Computed values

TaWO5 (C2/c) by r²SCAN+U → volume of the unit cell 340.5 Å³, number of formula units Z 4
YCu4As2 (P42/mnm) by PET-OMAD-S (machine-learned potential) → conventional cell volume (14 atoms) 209.4 Å³, volume per atom 14.96 Å³
Al2Ga4InSb7 (R3m) by r2SCAN → cell volume V (hexagonal axes) 1256 Å³, number of atoms in the cell 42
Ba2YBiO6 (C2/m) by PBE → unit cell volume 325.0 Å³, number of atoms in the cell 20
NbTlAlAs2 (P-4m2) by PBEsol → unit-cell volume 117.4 Å³, number of formula units Z 1
Y2V2O3S3 (P-4m2) by PBEsol → volume of the conventional unit cell 160.5 Å³, number of atoms in the cell 10, volume per atom 16.05 Å³
ZnSe (Fm-3m) by HSE06 → volume of the conventional unit cell 151.6 Å³, number of formula units Z 4
β-bismuth triborate by r2SCAN → cell volume 415.2 Å³, number of atoms in the cell 40
Co2ZrGe (Immm) by PBEsol → cell volume 107.4 Å³, number of atoms in the cell 8
C5H3ClN6Pd (C2/c) by r²SCAN+rVV10 → unit-cell volume 1460 Å³, number of atoms in the cell 128
Sc2HfCu (P4/mmm) by PBEsol → unit cell volume 77.32 Å³, number of formula units Z 1
Ge2TiCl8 (C2/m) by LDA → conventional cell volume (22 atoms) 519.5 Å³, volume per atom 23.61 Å³
Ga2Cr2Se5 (P-3m1) by r²SCAN+rVV10 → unit cell volume 201.4 Å³, number of formula units Z 1
TaO (Fm-3m) by PBEsol → conventional cell volume (Z = 4) 87.97 Å³
ErAu (Pm-3m) by AM05 → cell volume V (Z = 1) 43.26 Å³
Ga2Au (Fm-3m) by PBE → unit cell volume (12 atoms) 239.5 Å³, volume per atom 19.96 Å³
HgAgSCl (Pmma) by AM05 → volume of the conventional unit cell (Z = 4) 409.9 Å³
CrLiF4 (Cmmm) by r²SCAN+U → unit-cell volume (Z = 2) 126.8 Å³, volume per atom 10.57 Å³
MoW (Fd-3m) by r2SCAN → cell volume 252.5 Å³, number of formula units Z 8, volume per atom 15.78 Å³
AlW6Ta (R-3m) by MS1 → conventional cell volume (hexagonal axes) 378.2 Å³, number of atoms in the cell 24
ReMo5SbTe7 (P1) by r2SCAN → volume of the conventional unit cell 365.5 Å³, number of atoms in the cell 14
Hf2Ge2PI (P4mm) by r2SCAN → unit-cell volume (6 atoms) 124.2 Å³, volume per atom 20.71 Å³
TaMo2TiSi4 (Pmm2) by r2SCAN → unit cell volume (Z = 1) 119.0 Å³
zincblende mercury telluride by Stillinger-Weber (force field) → cell volume V (8 atoms) 269.6 Å³